Computed values

formula	symmetry	method	result
Pd3Ag	Pmm2, no. 25	PBEsol+DMFT	electronic specific-heat coefficient γ 12.676 mJ/(mol K²)
BaIn2Al	Cmcm, no. 63	r²SCAN	energy above the hull (EAH) 99 meV/atom; energy of cohesion 3.00 eV per atom; DOS(EF) 0.32 per eV per atom; γ_band 3.00 mJ/(mol K²); calculated density 5.52 g/cm³